First-principles data

1. CuAu-type In0.5Ga0.5As, Be_Ga-S_As complex, an ordered alloy: DFT-HSE06 net spin moment (charge 0) 0 μB
2. hexagonal La2O3 (P-3m1), Zr on La's site next to a vacancy of La: DFT-HSE06 (remark: the host may rearrange around Zr_La–v_La(0)) net spin moment (charge 0) 0 μB
3. HfO2 (Pca2_1, #29), Sr_Hf-Sr_Hf complex: DFT-HSE06 (remark: the host may rearrange around Sr_Hf–Sr_Hf(+2)) net spin moment (charge +2) 2 μB
4. diamond cubic Si (Fd-3m), N on Si's site next to interstitial N: DFT-HSE06 net spin moment (charge 0) 0 μB